Computed values

We ran r2SCAN+U on Mn2O12RuSr6 [C2/m] and found that its field gradient Vzz (Mn) is 1.23 ×10²¹ V/m², its field gradient's asymmetry (Mn) is 0.12, its quadrupole coupling size (Mn) is 9.80 MHz, its highest NQR line (Mn) is 2.93 MHz, its field gradient Vzz (Ru) is -0.46 ×10²¹ V/m² and its field gradient's asymmetry (Ru) is 0.99.

We ran r2SCAN+D3(BJ) on trigonal Se [P3121] (+1.5% uniaxial strain along [11-20]) and found that its lattice constant c is 5.012 Å, its density is 4.825 g/cm³, its mean distance to the nearest neighbour is 2.382 Å, its shortest distance from Se to its first shell of neighbours is 2.382 Å, its longest distance from Se to its first shell of neighbours is 2.383 Å and its mean transverse strain is -0.450 %. Experimentally, unstrained Se (grey, P3121) has a density of 4.8 g/cm³ (298 K). Experimentally, unstrained Se (γ, P3121) has a = 4.36, c = 4.96 Å.

When RbRhSSe [R3m] is calculated with r²SCAN, the electron mass (in the ab plane) is 0.34 m_e and the electron mass (along c) is 0.66 m_e.

We ran r2SCAN+rVV10 with HSE06 band edges on Zr on La's site in La3ZnGaSe7 [P63] (in the growth that favours it most) (remark: further charges may be stable) and found that its formation energy with Fermi level in mid gap is 1.69 eV.

When Al3La6Zn [P2_1/m] is calculated with r²SCAN, the mean Bader charge (La) is 0.84 e, the mean Bader charge (Zn) is -1.29 e and the mean Bader charge (Al) is -1.25 e.

We ran r2SCAN with spin–orbit coupling on electron carriers in Ag2MgS4Sn [P-42m] (remark: The undoped crystal's own electrons and holes change the coefficient by 10 μV/K or more up to 10¹⁸ per cm³ at 900 K, and the second set's often at heavier doping and lower temperature too. Those values hang on the gap, and on giving electrons and holes the same relaxation time. r2SCAN usually makes a gap too narrow. HSE06 gives these bands a gap of 1.58 eV) and found that its Seebeck coefficient at 600 K (doping 1e+18 per cm³) is -434 μV/K, its Seebeck coefficient at 600 K (doping 1e+19 per cm³) is -250 μV/K and its Seebeck coefficient at 600 K (doping 1e+20 per cm³) is -113 μV/K.

We ran r2SCAN with HSE06 band edges on Li on Mg's site in β-Mg2P2O7 [C2/m] (remark: further charges may be stable) and found that its emission width at 300 K (electron capture at charge 0) is 0.92 eV.

When Al2F9Mo [P-3m1] is calculated with r2SCAN+U, the electron density of states mass is 4.6 m_e, the effective density of conduction states at 300 K is 2.5e+20 per cm³, the distance to the next conduction band of its spin is 0.02 eV, the hole mass is 12 m_e, the hole density of states mass is 13 m_e and the effective density of valence states at 300 K is 1.2e+21 per cm³.

We ran r²SCAN on Cd3MgS2Te2 [Fmm2] and found that its formation energy is -0.8 eV per atom.

When VMn2CoIr2Ga2 [P-4m2] is calculated with r²SCAN, the electrons per atom (filled shells, V 3d) is 3.9, the band centre from the Fermi level (filled shells, V 3d) is -1.52 eV, the electrons per atom (filled shells, Mn 3d) is 5.6, the band centre from the Fermi level (filled shells, Mn 3d) is -2.39 eV, the electrons per atom (filled shells, Co 3d) is 7.9 and the band centre from the Fermi level (filled shells, Co 3d) is -1.71 eV.

When Ba2Sr6Au [Fm-3m] is calculated with r²SCAN, the net spin moment (with spin-orbit coupling) is 0.36 μB per formula unit.

We ran r²SCAN on BIr2RuSc [P4/mmm] and found that its field gradient's asymmetry (B) is 0.00.

When a random alloy of HfS1.256O0.744 [P-3m1] is calculated with HSE06, the calculated band gap is 2.7 eV.

When Cu2I4Mg [I-42m] is calculated with HSE06, the calculated smallest direct gap is 3.322 eV, the shear modulus (Hill average) is 9.17 GPa, the Young's modulus (Hill average) is 23.51 GPa, the elastic constant C11 is 25.81 GPa, the elastic constant C12 is 15.01 GPa and the elastic constant C13 is 14.01 GPa.

When Ti2WGa [P4/mmm] is calculated with r²SCAN, the unscreened plasma energy of free electrons is 4.21 eV, the least unscreened plasma energy over polarisations is 3.53 eV, the lowest plasmon is 19.47 eV, the sunlight absorbed by an opaque piece is 46 %, the daylight through a 10 nm film is 19 % and the width of hyperbolic range is 0.00 eV.

We ran HSE06 on mullite-type Bi2Fe2Ga2O9 and found that its electronic permittivity is 4.49, its refractive index is 2.12, its birefringence is 0.033, its reflectance below the gap is 0.129 and its electronic polarisability is 25.9 Å³ per formula unit.

We ran PBEsol on Co3Fe4 [I4/mmm] and found that its elastic constant C13 is 173.0 GPa, its elastic constant C33 is 297.0 GPa, its elastic constant C44 is 140.5 GPa, its largest spin moment on one atom is 2.758 μB, its Poisson's ratio (Hill average) is 0.300 and its longitudinal speed of sound in a polycrystal is 6.362 km/s.

When KAl(BH4)4 [Fddd] is calculated with r²SCAN, the elastic constant (C44) is 6.9 GPa, the elastic constant (C55) is 7.8 GPa and the elastic constant (C66) is 7.2 GPa.

When C8H12N6NiO6 [P2_1/c] is calculated with r2SCAN+rVV10 shifted to the HSE06 gap, the refractive index at 589 nm (nearly perpendicular to the ab plane) is 1.52, the refractive index at 589 nm (along b) is 1.66 and the refractive index at 589 nm (at 8° from a) is 1.69.

When Ac2MnO4 [P42/ncm] is calculated with r²SCAN, the volume is 16 Å³ per atom.

We ran r²SCAN on Co2MoPt [I-4m2] and found that its electrons per atom (filled shells, Mo 4d) is 5.4, its band centre from the Fermi level (filled shells, Mo 4d) is -3.27 eV, its electrons per atom (filled shells, Co 3d) is 7.7, its band centre from the Fermi level (filled shells, Co 3d) is -2.48 eV, its electrons per atom (filled shells, Pt 5d) is 8.8 and its band centre from the Fermi level (filled shells, Pt 5d) is -4.62 eV.

When SrSn2Se4 [I222] is calculated with r2SCAN+rVV10 shifted to the HSE06 gap, the refractive index at 589 nm (along a) is 5.86, the refractive index at 589 nm (along b) is 3.91 and the refractive index at 589 nm (along c) is 3.68.

When BiK2NpO6 [Fm-3m] is calculated with HSE06, the calculated least direct gap is 2.05 eV, the calculated band gap with spin-orbit coupling is 1.58 eV and the calculated least direct gap with spin-orbit coupling is 1.87 eV.

We ran r²SCAN on GaN2Ti7 [Fm-3m] and found that its electrons per atom (filled shells, Ti 3d) is 2.8, its band centre from the Fermi level (filled shells, Ti 3d) is -1.60 eV, its electrons per atom (filled shells, Ga 4s) is 1.2, its band centre from the Fermi level (filled shells, Ga 4s) is -7.03 eV, its electrons per atom (filled shells, Ga 4p) is 2.8 and its band centre from the Fermi level (filled shells, Ga 4p) is -2.44 eV.